With PET-MAD-S 1.6 (machine-learned potential), we obtain for zinc-blende InP (F-43m) a cell volume of 205.8 Å³ and a number of formula units Z of 4.